tetragonal Mg2HgCdS4 in I-42m by r2SCAN meta-GGA → Mg–S nearest-neighbor distance 2.45 Å, Cd–S nearest-neighbor distance 2.54 Å, Hg–S nearest-neighbor distance 2.57 Å
KNaHfBr6 in P-31c by r2SCAN+rVV10 → Hf–Br nearest-neighbor distance 2.61 Å, Na–Br nearest-neighbor distance 2.91 Å, K–Br nearest-neighbor distance 3.22 Å
rhombohedral MgIn2HfO6 in R3 by r2SCAN meta-GGA → Hf–O nearest-neighbor distance 2.04 Å, Mg–O nearest-neighbor distance 2.07 Å, In–O nearest-neighbor distance 2.11 Å
orthorhombic LaMgSb3 in Pbcm by r2SCAN+rVV10 → shortest Sb–Sb distance 2.89 Å, Mg–Sb nearest-neighbor distance 2.92 Å, La–Sb nearest-neighbor distance 3.21 Å